With r2SCAN+rVV10, we obtain for orthorhombic RbLuMnTe3 (rubidium lutetium manganese telluride) (Cmcm, #63) a net magnetic moment per f.u. of 0.00 μ_B.

With r2SCAN+U, we obtain for triclinic AgMnF5 (silver manganese fluoride) (P-1, #2) a total magnetic moment per formula unit of 3.00 μB.

Calculations on tetragonal MnAu2GeS4 (I-4, #82) with HLE17 yield a total magnetization of 0.00 μB per formula unit.

Calculations on orthorhombic Ru-Co-Ni compound Ru4CoNi3 (Imm2, #44) with DFT (PBEsol) (remark: another spin order may be lower) yield a total spin moment per formula unit of 1.04 μB.